DFT results

Sc2CSb [P63/mmc] / PBEsol, harmonic / ratio of upper to lower edge frequency of the lowest phonon band gap (PBEsol, 1 if no gap) 1.23 / PBEsol zero-point energy 49.7 meV/atom / PBEsol vibrational entropy S_vib at 298 K 100.0 J/(mol K)
SrHgSbH [P-3m1], element: Sr / PBEsol, harmonic / ratio of upper to lower edge frequency of the lowest phonon band gap (PBEsol, 1 if no gap) 1.15 / PBEsol zero-point energy 49.6 meV/atom / PBEsol vibrational entropy S_vib at 298 K 153.2 J/(mol K) / PBEsol strontium phonon band center 90 cm^-1 / mean force constant of Sr (PBEsol) 46 N/m / single-axis r.m.s. vibration amplitude of strontium at 0 K calculated with the PBEsol functional 0.0504 angstrom
LuYH3 [Fd-3m] / PBEsol, harmonic / ratio of upper to lower edge frequency of the lowest phonon band gap (PBEsol, 1 if no gap) 4.92 / PBEsol zero-point energy 125.6 meV/atom / PBEsol vibrational entropy S_vib at 298 K 86.0 J/(mol K) / isochoric heat capacity at T = 298 K from harmonic lattice dynamics (DFT-PBEsol) 61.0 J/(mol K)
Ta2MoH2 [Imm2], element: H / PBEsol, harmonic / ratio of upper to lower edge frequency of the lowest phonon band gap (PBEsol, 1 if no gap) 4.45 / PBEsol zero-point energy 114.6 meV/atom / PBEsol vibrational entropy S_vib at 298 K 105.5 J/(mol K) / PBEsol hydrogen phonon band center 1309 cm^-1 / mean force constant of H (PBEsol) 104 N/m / single-axis r.m.s. vibration amplitude of hydrogen at 0 K calculated with the PBEsol functional 0.1168 angstrom
CsLaF4 [P4/mmm] / PBEsol, harmonic / ratio of upper to lower edge frequency of the lowest phonon band gap (PBEsol, 1 if no gap) 1 / PBEsol zero-point energy 35.3 meV/atom / PBEsol vibrational entropy S_vib at 298 K 192.6 J/(mol K) / isochoric heat capacity at T = 298 K from harmonic lattice dynamics (DFT-PBEsol) 138.0 J/(mol K)
KH4F5 [P422] / PBEsol, harmonic / ratio of upper to lower edge frequency of the lowest phonon band gap (PBEsol, 1 if no gap) 1.74 / PBEsol zero-point energy 137.2 meV/atom / PBEsol vibrational entropy S_vib at 298 K 250 J/(mol K)
NaHg2TiF6 [P-1], element: Ti / harmonic phonons (PBEsol, with r2SCAN+U's Born charges) / ratio of upper to lower edge frequency of the lowest phonon band gap (PBEsol, 1 if no gap) 1.02 / PBEsol zero-point energy 42.3 meV/atom / PBEsol vibrational entropy S_vib at 298 K 342 J/(mol K) / isochoric heat capacity at T = 298 K from harmonic lattice dynamics (DFT-PBEsol) 218 J/(mol K) / PBEsol titanium phonon band center 349 cm^-1
La3Al [Pm-3m] / PBEsol, harmonic / ratio of upper to lower edge frequency of the lowest phonon band gap (PBEsol, 1 if no gap) 1.4 / PBEsol zero-point energy 17.2 meV/atom / PBEsol vibrational entropy S_vib at 298 K 196.0 J/(mol K) / isochoric heat capacity at T = 298 K from harmonic lattice dynamics (DFT-PBEsol) 97.6 J/(mol K)
CoNi2Be5 [P4/mmm] / PBEsol, harmonic / ratio of upper to lower edge frequency of the lowest phonon band gap (PBEsol, 1 if no gap) 1.34 / PBEsol zero-point energy 71.6 meV/atom / PBEsol vibrational entropy S_vib at 298 K 127.2 J/(mol K) / isochoric heat capacity at T = 298 K from harmonic lattice dynamics (DFT-PBEsol) 148.0 J/(mol K)
Ti3Mo3Sn2B [P-62m], element: Sn / PBEsol, harmonic / ratio of upper to lower edge frequency of the lowest phonon band gap (PBEsol, 1 if no gap) 1.85 / PBEsol zero-point energy 43.2 meV/atom / PBEsol vibrational entropy S_vib at 298 K 241.2 J/(mol K) / PBEsol tin phonon band center 144 cm^-1 / mean force constant of Sn (PBEsol) 165 N/m / single-axis r.m.s. vibration amplitude of tin at 0 K calculated with the PBEsol functional 0.0335 angstrom
Pd2AgH2 [I4/mmm], element: H / PBEsol, harmonic / ratio of upper to lower edge frequency of the lowest phonon band gap (PBEsol, 1 if no gap) 1.51 / PBEsol zero-point energy 49.4 meV/atom / PBEsol vibrational entropy S_vib at 298 K 137.5 J/(mol K) / centroid of the H partial phonon DOS in PBEsol 473 cm^-1 / mean force constant of H (PBEsol) 14 N/m / single-axis r.m.s. vibration amplitude of hydrogen at 0 K calculated with the PBEsol functional 0.1921 angstrom
Na2LiCu3N2 [C2/m] / PBEsol, harmonic / ratio of upper to lower edge frequency of the lowest phonon band gap (PBEsol, 1 if no gap) 1.13 / PBEsol zero-point energy 51.5 meV/atom / PBEsol vibrational entropy S_vib at 298 K 218.4 J/(mol K)
CsTlI2 [P4/mmm], element: Tl / PBEsol, harmonic / ratio of upper to lower edge frequency of the lowest phonon band gap (PBEsol, 1 if no gap) 1 / PBEsol zero-point energy 8.8 meV/atom / PBEsol vibrational entropy S_vib at 298 K 257.2 J/(mol K) / isochoric heat capacity at T = 298 K from harmonic lattice dynamics (DFT-PBEsol) 99.2 J/(mol K) / PBEsol thallium phonon band center 28 cm^-1 / single-axis r.m.s. vibration amplitude of thallium at 298 K calculated with the PBEsol functional 0.286 angstrom
ThSnSe [P4/nmm] / PBEsol, harmonic / ratio of upper to lower edge frequency of the lowest phonon band gap (PBEsol, 1 if no gap) 1 / PBEsol zero-point energy 22.3 meV/atom / PBEsol vibrational entropy S_vib at 298 K 121.2 J/(mol K)
RbLaS2 [R-3m] / PBEsol, harmonic / ratio of upper to lower edge frequency of the lowest phonon band gap (PBEsol, 1 if no gap) 1.17 / PBEsol zero-point energy 26.5 meV/atom / PBEsol vibrational entropy S_vib at 298 K 152.4 J/(mol K)
La2BiBr2 [R-3m] / PBEsol, harmonic / ratio of upper to lower edge frequency of the lowest phonon band gap (PBEsol, 1 if no gap) 1 / PBEsol zero-point energy 17.1 meV/atom / PBEsol vibrational entropy S_vib at 298 K 239.5 J/(mol K)
Th3IrGa2Al3 [P-62m] / PBEsol, harmonic / ratio of upper to lower edge frequency of the lowest phonon band gap (PBEsol, 1 if no gap) 1.15 / PBEsol zero-point energy 29.5 meV/atom / PBEsol vibrational entropy S_vib at 298 K 317.7 J/(mol K)
BaSnS2 [P21/c] / PBEsol, harmonic / ratio of upper to lower edge frequency of the lowest phonon band gap (PBEsol, 1 if no gap) 1.28 / PBEsol zero-point energy 26.8 meV/atom / PBEsol vibrational entropy S_vib at 298 K 158.0 J/(mol K)
D022 HfGa3 [I4/mmm], element: Ga / PBEsol, harmonic / ratio of upper to lower edge frequency of the lowest phonon band gap (PBEsol, 1 if no gap) 1 / PBEsol zero-point energy 26.4 meV/atom / PBEsol vibrational entropy S_vib at 298 K 146.8 J/(mol K) / isochoric heat capacity at T = 298 K from harmonic lattice dynamics (DFT-PBEsol) 95.6 J/(mol K) / PBEsol gallium phonon band center 147 cm^-1 / single-axis r.m.s. vibration amplitude of gallium at 298 K calculated with the PBEsol functional 0.091 angstrom
LaB2N3 [Cm] / PBEsol, harmonic / ratio of upper to lower edge frequency of the lowest phonon band gap (PBEsol, 1 if no gap) 1 / PBEsol zero-point energy 111.3 meV/atom / PBEsol vibrational entropy S_vib at 298 K 82.8 J/(mol K)
NaOs2P2 [I4/mmm], element: Os / PBEsol, harmonic / ratio of upper to lower edge frequency of the lowest phonon band gap (PBEsol, 1 if no gap) 1.21 / PBEsol zero-point energy 44.0 meV/atom / PBEsol vibrational entropy S_vib at 298 K 135.0 J/(mol K) / isochoric heat capacity at T = 298 K from harmonic lattice dynamics (DFT-PBEsol) 110.0 J/(mol K) / PBEsol osmium phonon band center 143 cm^-1 / single-axis r.m.s. vibration amplitude of osmium at 298 K calculated with the PBEsol functional 0.062 angstrom
C14 Laves phase MgZn2 / PBEsol, harmonic / ratio of upper to lower edge frequency of the lowest phonon band gap (PBEsol, 1 if no gap) 1 / PBEsol zero-point energy 28.7 meV/atom / PBEsol vibrational entropy S_vib at 298 K 104.4 J/(mol K)
BaTl2In2 [I4/mmm], element: Ba / PBEsol, harmonic / ratio of upper to lower edge frequency of the lowest phonon band gap (PBEsol, 1 if no gap) 1.33 / PBEsol zero-point energy 13.6 meV/atom / PBEsol vibrational entropy S_vib at 298 K 275.0 J/(mol K) / isochoric heat capacity at T = 298 K from harmonic lattice dynamics (DFT-PBEsol) 123.0 J/(mol K) / PBEsol barium phonon band center 55 cm^-1 / single-axis r.m.s. vibration amplitude of barium at 298 K calculated with the PBEsol functional 0.179 angstrom
ZrOsSn [P-62m], element: Sn / PBEsol, harmonic / ratio of upper to lower edge frequency of the lowest phonon band gap (PBEsol, 1 if no gap) 1 / PBEsol zero-point energy 27.1 meV/atom / PBEsol vibrational entropy S_vib at 298 K 108.3 J/(mol K) / PBEsol tin phonon band center 157 cm^-1 / mean force constant of Sn (PBEsol) 191 N/m / single-axis r.m.s. vibration amplitude of tin at 0 K calculated with the PBEsol functional 0.0326 angstrom